{"compound": "NiAs-type SnCu", "system": "As_Cu, 1 in 16", "method": "PET-OMat-S (machine-learned potential)", "energy of substitution [eV]": 0.45}